Simulation summary

ZrCuP (space group P4/nmm, #129) by r²SCAN → unsigned quadrupole coupling constant (QCC) of Cu 2.02 MHz, maximum copper nuclear quadrupole resonance (NQR) frequency 1.01 MHz, principal EFG component Vzz at the P site 3.30 ×10²¹ V/m², quadrupole asymmetry parameter for phosphorus 0.00
CaY3Ru2 (space group P4/mmm, #123) by r²SCAN → unsigned quadrupole coupling constant (QCC) of Ru 29.6 MHz, maximum ruthenium nuclear quadrupole resonance (NQR) frequency 8.87 MHz
NiCu5Al2 (space group Pbam, #55) by r²SCAN → unsigned quadrupole coupling constant (QCC) of Al 1.54 MHz, maximum aluminum nuclear quadrupole resonance (NQR) frequency 0.460 MHz
Ca2VWO6 (space group I4/m, #87) by r2SCAN+U → unsigned quadrupole coupling constant (QCC) of V 8.72 MHz, maximum vanadium nuclear quadrupole resonance (NQR) frequency 1.87 MHz, principal EFG component Vzz at the W site 2.55 ×10²¹ V/m², quadrupole asymmetry parameter for tungsten 0.28
YScRuIn (space group P4mm, #99) by r²SCAN → unsigned quadrupole coupling constant (QCC) of In 86.6 MHz, maximum indium nuclear quadrupole resonance (NQR) frequency 14.4 MHz
CoAsO2Cl (space group P21/m) by r2SCAN+U → unsigned quadrupole coupling constant (QCC) of As 184 MHz, maximum arsenic nuclear quadrupole resonance (NQR) frequency 95.0 MHz, principal EFG component Vzz at the Cl site 5.91 ×10²¹ V/m², quadrupole asymmetry parameter for chlorine 0.54, unsigned quadrupole coupling constant (QCC) of Cl 11.7 MHz, maximum chlorine nuclear quadrupole resonance (NQR) frequency 6.11 MHz
ordered In0.75Al1.25O3 (space group Ia-3d, #230) by r²SCAN → unsigned quadrupole coupling constant (QCC) of O 0.318 MHz, maximum oxygen nuclear quadrupole resonance (NQR) frequency 0.086 MHz
PtCuZn (space group P3m1, #156) by r²SCAN → unsigned quadrupole coupling constant (QCC) of Zn 16.4 MHz, maximum zinc nuclear quadrupole resonance (NQR) frequency 4.93 MHz